According to r²SCAN, of the electrons alone, Na2TlAgBr4 (P4/mmm) has a refractive index n of 2.007 and a birefringence δ of 0.005.